We ran r2SCANh on NaCa₂BiTi₄O₁₂ (No. 6) and found that its ε(0) is 47.0. When Li4BaMg2 (I4/mmm) is calculated with r2SCAN+rVV10, the V/N is 26.4 Å³ per atom. When the 193Ir Mössbauer spectrum of Mn₆FeIr (No. 123) is calculated with r2SCAN, the chemical isomer shift of Ir relative to iridium metal is 0.98 mm/s. When FrPdPo (C2/m) is calculated with r2SCAN+rVV10, the average volume of francium atoms by Bader partitioning is 43.7 Å3, the average volume of palladium atoms by Bader partitioning is 24.6 Å3 and the average volume of polonium atoms by Bader partitioning is 43.9 Å3. When Ti₂AuAl (No. 139) is calculated with MACE-MPA-0 (machine-learned potential), the V/N is 16.3 Å³ per atom. When YAgIn (No. 187) is calculated with r2SCAN, the imaginary part of the dielectric constant due to interband transitions at 0.5 eV is 11, the imaginary part of the dielectric constant due to interband transitions at 0.75 eV is 14, the imaginary part of the dielectric constant due to interband transitions at 1 eV is 24, the imaginary part of the dielectric constant due to interband transitions at 1.25 eV is 22, the imaginary part of the dielectric constant due to interband transitions at 1.5 eV is 19 and the imaginary part of the dielectric constant due to interband transitions at 2 eV is 15. We ran r2SCAN on Zr₂Ag (No. 139) and found that its average phonon frequency of the Zr atoms is 152 1/cm and its average phonon frequency of the Ag atoms is 86 1/cm. We ran r2SCAN on zirconium (No. 194) and found that its bulk modulus K is 90 GPa. In the lab, Zr (hcp, P63/mmc) shows a bulk modulus of 94.9 GPa. When holes in SnTeSe₄ (No. 12) is calculated with r2SCAN + spin-orbit coupling (remark: The undoped crystal's own electrons and holes change the coefficient by 10 μV/K or more up to 10¹⁸ per cm³ at 300 K, up to 10¹⁹ at 600 K and up to 10²⁰ at 900 K, and the second set's often at heavier doping and lower temperature too. Those values, of which some even have their sign reversed, hang on the gap, and on giving electrons and holes the same relaxation time. r2SCAN usually makes a gap too narrow. HSE06 gives these bands a gap of 0.47 eV), the thermoelectric power (TEP) at 300 K with doping of 1e+18 per cubic centimetre is 402 uV/K, the thermoelectric power (TEP) at 300 K with doping of 1e+19 per cubic centimetre is 303 uV/K, the thermoelectric power (TEP) at 300 K with doping of 1e+20 per cubic centimetre is 148 uV/K and the thermoelectric power (TEP) at 300 K with doping of 1e+21 per cubic centimetre is 50 uV/K. We ran r2SCAN on YGa₃N₄ (No. 8) and found that its bulk modulus K is 158 GPa. When TiTaMoCo (F-43m) is calculated with r2SCAN, the net magnetic moment μ is 0.00 μ_B/atom. We ran r2SCAN on the (110) facet of Li₄Al₃Ge₃O₁₂Br (No. 218) (terminated by a half layer of AlGe, with 2 O beneath, from the bulk band edges) and found that its surface electron affinity (EA) is 2.82 eV. We ran r2SCAN+rVV10 on BaCaZnP₂ (No. 36) and found that its upper limit of the phonon spectrum is 323 1/cm, its maximum longitudinal phonon frequency at the Gamma point is 323 1/cm, its mean vibrational frequency is 176 1/cm, its Θ_D from the first moment of the phonon DOS is 338 K, its width of the widest forbidden frequency range between phonon bands is 0 1/cm and its ZPVE is 32.7 meV atom⁻¹. When Sr₂In₃Ge₂ (No. 12) is calculated with r2SCAN, the average volume of strontium atoms by Bader partitioning is 20.1 Å3, the average volume of indium atoms by Bader partitioning is 29.7 Å3 and the average volume of germanium atoms by Bader partitioning is 29.7 Å3. When C13H13Cl4N2OSb (P-1) is calculated with r2SCAN+rVV10, the average volume of nitrogen atoms by Bader partitioning is 14.2 Å3, the average volume of hydrogen atoms by Bader partitioning is 5.6 Å3, the average volume of antimony atoms by Bader partitioning is 20.1 Å3, the average volume of carbon atoms by Bader partitioning is 9.9 Å3, the average volume of oxygen atoms by Bader partitioning is 16.4 Å3 and the average volume of chlorine atoms by Bader partitioning is 33.3 Å3. We ran r2SCAN on W8Ru (I4/mmm) and found that its W-5d N(E_F) per eV per W atom is 0.57 and its Ru-4d N(E_F) per eV per Ru atom is 1.10. When LiCa₂AlO₄ (No. 121) is calculated with RPA@r2SCAN, the ΔE_f is -2.92 eV per atom. When TiRhPdCu (No. 47) (lattice parameters set to ZrRhPdCu values) is calculated with r2SCAN, the mean NN distance is 2.690 Å and the ⟨d⟩ from the Ti site to its 12 NNs is 2.778 Å. We ran r2SCAN+D3(BJ) on InGa₂AlO₆ (No. 1) (remark: doubtful) and found that its direction-averaged hole mass m_h (harmonic mean) is 2.430 m_0. We ran HSE06 on CaAcPuO₆ (No. 163) and found that its theoretical minimum vertical gap between the valence and conduction bands is 3.23 eV. We ran r2SCAN on LuBi₂O₄Br (No. 123) (300 K) and found that its a-axis phonon thermal conductivity κ_ph is 8.4 W/mK, its κ_ph ∥ b is 8.4 W/mK and its lattice thermal conductivity κ_l in the c direction is 1.3 W/mK. We ran PBEsol+DMFT on SrCoAlO₆ (No. 163) (lattice parameters set to SrCoGaO₆ values) and found that its largest persistent d-electron local moment in the paramagnet is 1.511 μB and its maximum equal-time d-shell moment is 2.188 μB. We ran r2SCAN+DMFT at 600 K with a fixed double counting, paramagnetic, with an assumed rate for phonons on MgCoZn (No. 74) (remark: with mostly assumed scattering) and found that its DMFT-calculated specific electrical resistance at 600 K is 54.9 μΩ-cm. We ran r2SCAN on CaTa₂N₄ (No. 40) and found that its ΔE_f is -1.40 eV per atom.